First-principles data

crystal & space group & system & functional & remark & result & measured \\
\hline
SrCu4TiO(PO4)4 & P4212 & - & r2SCAN+U & - & formation energy per atom -2.3 eV/atom & - \\
junction between β-Ga$_2$O$_3$ and β-Al$_{0.5}$In$_{0.25}$Ga$_{1.25}$O$_3$ grown on β-Al$_{0.25}$Ga$_{1.75}$O$_3$(001) & - & - & a dielectric-dependent hybrid + spin-orbit coupling & this method failed a lab check: barrier for holes & valence-band edge of β-Ga$_2$O$_3$ above that of β-Al$_{0.5}$In$_{0.25}$Ga$_{1.25}$O$_3$ -0.067 eV & - \\
Am$_2$Br$_6$Li & C2/m & - & r2SCAN+rVV10 & - & magnetic moment on the americium atom 6.18 μ_B & - \\
ordered In$_{0.25}$Ga$_{0.75}$N & Cm & point defect Mn$_{\mathrm{Ga}}$ & derived from HSE06, and from the study of a defect (r2SCAN, against HSE06's band edges) & - & depth of the Mn acceptor level from the nearest band edge 0.44 eV & - \\
C28H34 & P-1 & - & r2SCAN+rVV10 & - & shear modulus μ 4.1 GPa; E 11.1 GPa; Poisson's ratio 0.34; crystallographic density D$_x$ 1.18 g cm⁻³; bulk modulus under hydrostatic loading 10.3 GPa; A^U 12 & - \\
delafossite CuFeO$_2$ & - & - & r2SCANh & - & spin moment at the Fe site 3.99 μ_B & ordered moment = 4.4 μB (delafosite, for Fe) \\
4H-SiC & P63mc & Sc on Si's site next to interstitial C & hybrid DFT (HSE06) & Sc_Si–C_i(+3) can rearrange into a lower defect; Sc_Si–C_i(+3) may not be converged & total magnetic moment in charge state +3 0 μ_B & - \\
post-perovskite CaIrO$_3$ & - & - & DFT (PBEsol) & doubtful: two programs disagree under PBEsol & spectral reflectance at 589 nm 19.51 %; extinction coefficient κ (λ = 193 nm) 1.331 & - \\
Bi$_2$O$_9$SrTa$_2$ & Aea2 & - & r2SCAN shifted to the HSE06 gap & - & refractive index n (λ → ∞) 2.18; ion-clamped dielectric constant 4.74; n(589 nm) 2.24; birefringence in the long-wavelength limit 0.020; refractive-index anisotropy at 589 nm 0.023; V-number 28 & Bi2O9SrTa2 (Cmc21): refractive index = 2.25 (film, at 1064 nm), electronic permittivity = 5.3 \\
MgHgBr4 & R-3m & - & r2SCAN+rVV10 & - & ΔE(VB1–VB2) 0.00 eV & - \\
GeNi$_2$P & Pbcm & - & DFT (r2SCAN) & - & real part of the dielectric function at 633 nm -7.0; imaginary part of the dielectric function at 633 nm 16 & - \\
cubic GeTe(100)/orthorhombic BaZnOS(010) stack & - & - & r2SCAN+rVV10 with HSE06 band edges & - & valence-band edge of GeTe above that of BaZnOS 2.04 eV; conduction-band edge of GeTe above that of BaZnOS -1.05 eV & - \\
ScNb5C6 & C2/m & - & DFT (r2SCAN) & - & ε″ (interband, 0.5 eV) 76; ε″ (interband, 0.75 eV) 38; ε″ (interband, 1 eV) 18; ε″ (interband, 1.25 eV) 12; ε″ (interband, 1.5 eV) 10; ε″ (interband, 2 eV) 8.5 & - \\
ZnPtS2 & P42/mmc & - & DFT (r2SCAN) & - & crystallographic density D$_x$ 7.03 g cm⁻³; signed distance to the hull of all other phases (positive above) 97 meV per atom; crystal binding energy relative to isolated atoms 3.93 eV/atom & - \\
B$_2$LiRu$_2$ & P4/mbm & - & DFT (r2SCAN) & - & real part of the dielectric function at 633 nm 7.8; imaginary part of the dielectric function at 633 nm 23 & - \\
vertical W$_{0.75}$Mo$_{0.25}$Se$_2$/WSSe heterostructure of monolayers & - & - & HSE06 with r2SCAN's spin-orbit shift & - & calculated band gap E$_g$ of WSSe 1.904 eV; calculated band gap E$_g$ of W0.75Mo0.25Se2 1.741 eV & - \\
MnRu$_4$Zr$_5$ & P4/mmm & - & DFT (r2SCAN) & - & reflectance at a wavelength of 450 nm 47 %; reflectance at a wavelength of 550 nm 51 %; reflectance at a wavelength of 633 nm 54 %; reflectance at a wavelength of 650 nm 54 % & - \\
CuLa$_3$S$_7$Si & P6$_3$ & - & DFT (r2SCAN) & - & powder d$_{eff}$ 1.79 pm/V; d$_{max}$ for E(2ω) ∥ E(ω) 2.09 pm/V; Miller's delta 0.011 pm/V & - \\
Y4ScS7 & Cm & - & DFT (r2SCAN) & - & ε″ (interband, 3 eV) 0.59; ε″ (interband, 5 eV) 7.9 & - \\
GeHf$_2$O$_8$Si & C222 & - & DFT (r2SCAN) & - & V/N 12 Å³/atom & - \\
FeO$_{10}$Si$_4$Zn & P4/ncc & - & r2SCAN+U & - & Si-site V$_{zz}$ -2.44 ×10²¹ V/m²; (V$_{xx}$ − V$_{yy}$)/V$_{zz}$ at the Si site 0.29 & - \\
TaNbIrPd & Pmmm & - & DFT (r2SCAN) & - & number of 5d electrons per tantalum atom in filled states 3.9; Ta 5d-band center vs. E$_F$ (occupied states) -2.57 eV; number of 4d electrons per niobium atom in filled states 4.2; Nb 4d-band center vs. E$_F$ (occupied states) -2.52 eV; number of 5d electrons per iridium atom in filled states 7.9; Ir 5d-band center vs. E$_F$ (occupied states) -3.25 eV & - \\
AuCu3-type In$_3$Sc & - & - & DFT (r2SCAN) & - & energy below which phonons contribute half of the electrical resistivity at 77 K 12 meV & - \\
Cu$_2$S & P2$_1$ & - & DFT (r2SCAN) & - & formation energy per atom -0.2 eV/atom & Cu2S (orthorhombic): formation enthalpy = -79.5 kJ/mol (298 K) \\